First-principles data

## β-Al0.5Ga1.5O3/β-Al0.25In0.25Ga1.5O3 on β-Ga2O3(010)
a dielectric-dependent hybrid + spin-orbit coupling results
remark: this method failed a lab check: barrier for holes
valence band offset ΔEv (positive if lower in β-Al₀.₂₅In₀.₂₅Ga₁.₅O₃): 0.0453 eV

## BaTiO3/Ba0.5Pb0.5TiO3 on SrTiO3(001)
a dielectric-dependent hybrid + spin-orbit coupling results
valence band offset ΔEv (positive if lower in Ba₀.₅Pb₀.₅TiO₃): -0.784 eV
calculated energy gap of BaTiO₃: 3.20 eV
calculated energy gap of Ba₀.₅Pb₀.₅TiO₃: 2.46 eV

## PbTiO₃/PbHfO₃ on a (001) PrScO₃ substrate
a dielectric-dependent hybrid + spin-orbit coupling results
valence band offset ΔEv (positive if lower in PbHfO₃): 0.260 eV
calculated energy gap of PbTiO₃: 2.304 eV
calculated energy gap of PbHfO₃: 3.424 eV

## LaAlO3/YAlO3 on LaAlO3(001)
a dielectric-dependent hybrid + spin-orbit coupling results
valence band offset ΔEv (positive if lower in YAlO₃): 0.252 eV
calculated energy gap of LaAlO₃: 5.680 eV
calculated energy gap of YAlO₃: 7.878 eV

## β-Al0.25Ga1.75O3/β-In0.25Ga1.75O3 on β-Al0.5Ga1.5O3(010)
a dielectric-dependent hybrid + spin-orbit coupling results
remark: this method failed a lab check: barrier for holes
valence band offset ΔEv (positive if lower in β-In₀.₂₅Ga₁.₇₅O₃): 0.022 eV

## KNbO₃/BiGa₀.₇₅In₀.₂₅O₃ on a (001) BiGa₀.₇₅In₀.₂₅O₃ substrate
a dielectric-dependent hybrid + spin-orbit coupling results
valence band offset ΔEv (positive if lower in BiGa₀.₇₅In₀.₂₅O₃): -0.832 eV
calculated energy gap of KNbO₃: 2.959 eV
calculated energy gap of BiGa₀.₇₅In₀.₂₅O₃: 3.402 eV

## β-AlGaO3/β-(Al0.625Ga0.375)2O3 on a (2̄01) β-(Al0.625Ga0.375)2O3 substrate
a dielectric-dependent hybrid + spin-orbit coupling results
remark: this method failed a lab check: barrier for holes
valence band offset ΔEv (positive if lower in β-(Al0.625Ga0.375)2O3): 0.099 eV

## β-(Al₀.₆₂₅Ga₀.₃₇₅)₂O₃/β-Al₁.₂₅In₀.₂₅Ga₀.₅O₃ on a (010) β-Ga₂O₃ substrate
a dielectric-dependent hybrid + spin-orbit coupling results
remark: this method failed a lab check: barrier for holes
valence band offset ΔEv (positive if lower in β-Al₁.₂₅In₀.₂₅Ga₀.₅O₃): 0.072 eV

## β-Al₀.₇₅In₀.₅Ga₀.₇₅O₃/β-(Al₀.₇₅Ga₀.₂₅)₂O₃ on a (010) β-Al₀.₅Ga₁.₅O₃ substrate
a dielectric-dependent hybrid + spin-orbit coupling results
remark: this method failed a lab check: barrier for holes
valence band offset ΔEv (positive if lower in β-(Al0.75Ga0.25)2O3): 0.222 eV

## β-(Al0.125Ga0.875)2O3/β-(In0.125Ga0.875)2O3 on a (001) β-(Al0.125Ga0.875)2O3 substrate
a dielectric-dependent hybrid + spin-orbit coupling results
remark: this method failed a lab check: barrier for holes
valence band offset ΔEv (positive if lower in β-(In0.125Ga0.875)2O3): -0.004 eV

## Ge/Hg₀.₀₆₂₅Zn₀.₇₅Cd₀.₁₈₇₅S₀.₂₅Se₀.₇₅ on a (110) Ge substrate
HSE06 + spin-orbit coupling results
valence band offset ΔEv (positive if lower in Hg₀.₀₆₂₅Zn₀.₇₅Cd₀.₁₈₇₅S₀.₂₅Se₀.₇₅): 1.500 eV
calculated energy gap of Ge: 0.716 eV
calculated energy gap of Hg₀.₀₆₂₅Zn₀.₇₅Cd₀.₁₈₇₅S₀.₂₅Se₀.₇₅: 2.007 eV

## BaTiO₃/NaTa₀.₇₅Nb₀.₂₅O₃ on a (001) BaTiO₃ substrate
a dielectric-dependent hybrid + spin-orbit coupling results
valence band offset ΔEv (positive if lower in NaTa₀.₇₅Nb₀.₂₅O₃): 0.305 eV
calculated energy gap of BaTiO₃: 3.187 eV
calculated energy gap of NaTa₀.₇₅Nb₀.₂₅O₃: 3.656 eV

## β-(Al₀.₃₇₅Ga₀.₆₂₅)₂O₃/β-AlGaO₃ on a (2̄01) β-AlGaO₃ substrate
a dielectric-dependent hybrid + spin-orbit coupling results
remark: this method failed a lab check: barrier for holes
valence band offset ΔEv (positive if lower in β-AlGaO₃): 0.075 eV

## AlGaN (Al fraction 0.1875)/AlN on a (0001) In₀.₁₂₅Al₀.₈₇₅N substrate
HSE06 + spin-orbit coupling results
remark: this method failed a lab check: barrier for holes
valence band offset ΔEv (positive if lower in AlN): 0.469 eV

## SrHfO3/La0.5Bi0.5Ga0.5In0.5O3 on SrHfO3(001)
a dielectric-dependent hybrid + spin-orbit coupling results
valence band offset ΔEv (positive if lower in La₀.₅Bi₀.₅Ga₀.₅In₀.₅O₃): -0.943 eV
calculated energy gap of SrHfO₃: 6.437 eV
calculated energy gap of La₀.₅Bi₀.₅Ga₀.₅In₀.₅O₃: 3.920 eV

## CdSeTe (Te fraction 0.6875)/In₀.₇₅Al₀.₂₅As₀.₇₅Sb₀.₂₅ on a (110) CdSe₀.₆₈₇₅Te₀.₃₁₂₅ substrate
HSE06 + spin-orbit coupling results
valence band offset ΔEv (positive if lower in In₀.₇₅Al₀.₂₅As₀.₇₅Sb₀.₂₅): -0.368 eV
calculated energy gap of CdSe₀.₃₁₂₅Te₀.₆₈₇₅: 1.10 eV
calculated energy gap of In₀.₇₅Al₀.₂₅As₀.₇₅Sb₀.₂₅: 0.187 eV

## NaSbO3/AgNbO3 on NdGaO3(001)
a dielectric-dependent hybrid + spin-orbit coupling results
valence band offset ΔEv (positive if lower in AgNbO₃): -1.82 eV
calculated energy gap of NaSbO₃: 3.60 eV
calculated energy gap of AgNbO₃: 2.06 eV

## Ba₀.₅Ca₀.₅Sn₀.₇₅Ge₀.₂₅O₃/LaAl₀.₇₅Y₀.₂₅O₃ on a (001) Ba₀.₅Ca₀.₅Sn₀.₇₅Ge₀.₂₅O₃ substrate
a dielectric-dependent hybrid + spin-orbit coupling results
valence band offset ΔEv (positive if lower in LaAl₀.₇₅Y₀.₂₅O₃): -0.629 eV
calculated energy gap of Ba₀.₅Ca₀.₅Sn₀.₇₅Ge₀.₂₅O₃: 3.765 eV
calculated energy gap of LaAl₀.₇₅Y₀.₂₅O₃: 6.397 eV

## Al₀.₁₂₅Ga₀.₈₇₅P₀.₃₇₅Sb₀.₆₂₅/In₀.₁₈₇₅Al₀.₈₁₂₅As₀.₃₇₅P₀.₃₁₂₅Sb₀.₃₁₂₅ on a (001) GaAs₀.₅₆₂₅Sb₀.₄₃₇₅ substrate
HSE06 + spin-orbit coupling results
valence band offset ΔEv (positive if lower in In₀.₁₈₇₅Al₀.₈₁₂₅As₀.₃₇₅P₀.₃₁₂₅Sb₀.₃₁₂₅): 0.519 eV
calculated energy gap of Al₀.₁₂₅Ga₀.₈₇₅P₀.₃₇₅Sb₀.₆₂₅: 1.195 eV
calculated energy gap of In₀.₁₈₇₅Al₀.₈₁₂₅As₀.₃₇₅P₀.₃₁₂₅Sb₀.₃₁₂₅: 1.515 eV

## ZnSTe (Te fraction 0.3125)/GaAs on a (110) GaAs substrate
HSE06 + spin-orbit coupling results
valence band offset ΔEv (positive if lower in GaAs): -0.566 eV
calculated energy gap of ZnS₀.₆₈₇₅Te₀.₃₁₂₅: 1.954 eV
calculated energy gap of GaAs: 1.304 eV

## β-AlGaO₃/β-(Al₀.₂₅Ga₀.₇₅)₂O₃ on a (2̄01) β-Ga₂O₃ substrate
a dielectric-dependent hybrid + spin-orbit coupling results
remark: this method failed a lab check: barrier for holes
valence band offset ΔEv (positive if lower in β-(Al0.25Ga0.75)2O3): -0.153 eV

## GaN/InGaN (In fraction 0.375) on a (0001) ZnO substrate
HSE06 + spin-orbit coupling results
remark: this method failed a lab check: barrier for holes
valence band offset ΔEv (positive if lower in In₀.₃₇₅Ga₀.₆₂₅N): -0.298 eV

## BaTiO₃/Sr₀.₅Ca₀.₅Sn₀.₂₅Ti₀.₇₅O₃ on a (001) BaTiO₃ substrate
a dielectric-dependent hybrid + spin-orbit coupling results
valence band offset ΔEv (positive if lower in Sr₀.₅Ca₀.₅Sn₀.₂₅Ti₀.₇₅O₃): 0.331 eV
calculated energy gap of BaTiO₃: 3.187 eV
calculated energy gap of Sr₀.₅Ca₀.₅Sn₀.₂₅Ti₀.₇₅O₃: 3.889 eV

## In₀.₄₃₇₅Al₀.₅Ga₀.₀₆₂₅P/GaAs on a (110) GaAs substrate
HSE06 + spin-orbit coupling results
valence band offset ΔEv (positive if lower in GaAs): -0.764 eV
calculated energy gap of In₀.₄₃₇₅Al₀.₅Ga₀.₀₆₂₅P: 2.187 eV
calculated energy gap of GaAs: 1.304 eV